* Na2P2S6 (P21/m): DFT-r2SCAN high-frequency edge of the phonon DOS 693 1/cm, highest zone-center longitudinal optical phonon frequency 693 1/cm, DOS-weighted average phonon frequency ω$_{av}$ 245 1/cm, Debye temp. (from avg. phonon frequency) 470 K, largest gap in the phonon spectrum 107 1/cm, ZPE 45.6 meV/atom
* La$_{2}$SiO$_{5}$ (010) on YOF (0001): r²SCAN+rVV10 work per unit area to separate the interface into two free surfaces 0.719 J/m2, shortest nearest-neighbor distance across the interface 2.22 Å, interfacial dipole -0.190 eV
* ZnSr$_{2}$As$_{2}$ (No. 36): r²SCAN+rVV10 rms vibrational amplitude of As in the a direction at 298 K 0.084 Å, RMS atomic displacement (As, b axis, 298 K) 0.096 Å, rms thermal displacement of As atoms parallel to c at 298 K 0.103 Å
* Ca$_{3}$As$_{2}$ (No. 164): DFT (LDA) E$_{form}$ -1.22 eV atom⁻¹
* SrCoRhAs2 (I-4m2): DFT-r2SCAN worst-axis resistivity scaling figure of merit ρ$_{0}$ × λ 32.8 ×10⁻¹⁶ Ω m²
* Zn2SeS (P-4m2): DFT-r2SCAN dimensionless Fröhlich hole–LO-phonon coupling strength 0.91, Frohlich parameter (electron) 0.46
* C11H23FeN2SSi2 (P-1): r²SCAN+rVV10 E(VB) − E(VB−1) in the spin channel of the valence-band maximum 0.03 eV
* C$_{12}$H$_{14}$N$_{2}$ (No. 4): DFT-HSE06 calculated energy gap 4.66 eV
* ordered Mg$_{0.5}$Zn$_{0.5}$Se (No. 33), selenium vacancy, Wyckoff 4a (0.09, 0.13, 0.38), at the chemical potential limit that most favors the defect: r²SCAN+rVV10 with HSE06 band edges charge-state +2 formation energy (E$_{F}$ at the VB maximum) -0.81 eV, charge-state +1 formation energy (E$_{F}$ at the VB maximum) 1.14 eV, charge-state 0 formation energy (E$_{F}$ at the VB maximum) 2.45 eV, charge-state -1 formation energy (E$_{F}$ at the VB maximum) 5.40 eV, charge-state -2 formation energy (E$_{F}$ at the VB maximum) 8.44 eV
* ScAlB$_{2}$O$_{6}$ (No. 148), electrons as charge carriers: HSE06 + SOC thermopower at 300 K for a doping level of 1e+18 cm⁻³ -715 uV/K, thermopower at 300 K for a doping level of 1e+19 cm⁻³ -517 uV/K, thermopower at 300 K for a doping level of 1e+20 cm⁻³ -321 uV/K, thermopower at 300 K for a doping level of 1e+21 cm⁻³ -145 uV/K
* C22H24La2O16 (P-1): r²SCAN+rVV10 C 2p electron count per atom (filled states) 2.6, occupied C 2p band center relative to the valence band maximum -4.44 eV, O 2p electron count per atom (filled states) 4.7, occupied O 2p band center relative to the valence band maximum -3.08 eV
* Ti$_{5}$Hf (No. 71): DFT-r2SCAN plasma frequency ω$_{p}$ 2.39 eV, root-mean-square Fermi velocity 2.44 ×10⁵ m/s, electrical resistivity times electron MFP 23.6 ×10⁻¹⁶ Ω m², plasma frequency along the direction where it is lowest 2.27 eV, ħω_p (max) 2.61 eV, product of resistivity and electron mean free path along the most favourable axis 21.1 ×10⁻¹⁶ Ω m²
* TaCoSr$_{2}$O$_{6}$ (No. 225), tantalum-site titanium, at the allowed chemical potentials that minimize its formation energy: r²SCAN with HSE06 band edges (remark: further charges may be stable) midgap formation energy 0.24 eV
* Al$_{6}$VNb (No. 123): DFT-r2SCAN worst-axis resistivity scaling figure of merit ρ$_{0}$ × λ 98.3 ×10⁻¹⁶ Ω m²
* (1 1 0)-oriented LiCa$_{2}$C$_{3}$H surface (No. 127), outermost layer half a layer of Li$_{2}$H$_{2}$, subsurface Ca, from the bulk band edges: DFT-r2SCAN surface ionization potential (IP) 1.87 eV
* GaPd$_{6}$Se$_{2}$ (No. 107): DFT-r2SCAN E$_{form}$ -0.37 eV atom⁻¹
* Ni$_{4}$Zr$_{2}$HfGe$_{4}$ (No. 71), uniaxial [100] strain of +1%: DFT-HSE06 average volume per atom 14.9 Å3/atom
* ReB2 (R-3m), +1.6% biaxial strain in the (10-10) plane: DFT-HSE06 density of states within about 0.2 eV of the Fermi energy 0.226 states/eV per atom, strain energy 10.30 meV/atom, mean in-plane normal stress in the tension-positive convention 11.27 GPa
* 1L MoTe$_{2}$ in contact with Al (110): r²SCAN+rVV10 with HSE06 band edges (remark: this method failed a lab check: a barrier's change between two contacts, against spectra) n-SBH 0.433 eV, p-SBH 0.943 eV
* Nb$_{2}$Ag$_{2}$BaO$_{7}$ (No. 44): DFT-r2SCAN average volume per atom 14.4 Å3/atom
* Mn$_{3}$OF$_{8}$ (No. 9): r²SCAN+U Mn 3d electron count per atom (filled states) 4.7, occupied Mn 3d band center relative to the valence band maximum -3.96 eV, O 2p electron count per atom (filled states) 4.8, occupied O 2p band center relative to the valence band maximum -2.32 eV, F 2p electron count per atom (filled states) 5.6, occupied F 2p band center relative to the valence band maximum -4.03 eV
* ordered Hf$_{0.5}$Ti$_{0.5}$Cu$_{2}$In (No. 123): DFT-PBEsol bulk elastic modulus 137 GPa
* Ti$_{2}$HfC$_{3}$ (No. 71): DFT-r2SCAN theoretical density 7.82 g cm⁻³, E$_{hull}$ (compound itself excluded from the hull) 51 meV/atom, crystal binding energy relative to isolated atoms 7.40 eV atom⁻¹, DOS(E$_{F}$) 0.13 per eV per atom
* ZnBaSi (No. 194), p-type transport: HSE06 + SOC thermopower at 600 K for a doping level of 1e+19 cm⁻³ 0 uV/K, thermopower at 600 K for a doping level of 1e+21 cm⁻³ 12 uV/K
* CrCaBa$_{2}$N$_{4}$ (No. 59): DFT-r2SCAN average net Bader charge per Ba atom 1.40 e, average net Bader charge per Ca atom 1.45 e, average net Bader charge per Cr atom 1.78 e, average net Bader charge per N atom -1.51 e
* Ba$_{3}$OS$_{2}$ (No. 164), uniaxial [1$\bar{1}$00] strain of +1.6%: LAK calculated smallest valence-to-conduction band gap at the same k-point 2.705 eV
* Zr5CBi3 (P63/mcm): DFT-r2SCAN ε″ (interband, 3 eV) 13, ε″ (interband, 5 eV) 12
* Pd$_{4}$Sr$_{3}$Sb$_{4}$ (No. 47), neutral strontium-on-antimony antisite defect (3-fold site), 33-atom supercell, elemental reference states: DFT-r2SCAN ΔE$_{f}$ 1.75 eV
* SnAlGaMgAs$_{4}$ (No. 82), light: sun, lifetime: 1, gap: HSE06, bands: semilocal: HSE06, with r²SCAN's spin-orbit correction calculated band-gap energy (E$_{g}$) in the PV cell 1.48 eV
* Ga$_{4}$Cu$_{5}$Ca$_{2}$ (No. 69): DFT-r2SCAN ε″ (interband, 0.5 eV) 88, ε″ (interband, 0.75 eV) 67, ε″ (interband, 1 eV) 43, ε″ (interband, 1.25 eV) 34, ε″ (interband, 1.5 eV) 23, ε″ (interband, 2 eV) 16
* Os$_{3}$SrBa$_{2}$O$_{12}$ (No. 166): DFT-r2SCAN energy above the ground-state hull 31 meV/atom, crystal binding energy relative to isolated atoms 5.45 eV atom⁻¹, theoretical density 7.43 g cm⁻³, formation energy per atom including spin-orbit coupling -1.892 eV atom⁻¹
* V3S4 (P63/m): DFT-r2SCAN mean linear CTE at 300 K 12.0 10⁻⁶/K, mean coefficient of linear thermal expansion from 300 to 1000 K 13.3 10⁻⁶/K, full-QHA average linear expansion coefficient α at 300 K 12.5 10⁻⁶/K, electronic contribution to the thermal expansion coefficient 0.1 10⁻⁶/K, average Gruneisen parameter at 300 K 1.01, thermal pressure coefficient at 300 K 2.0 MPa/K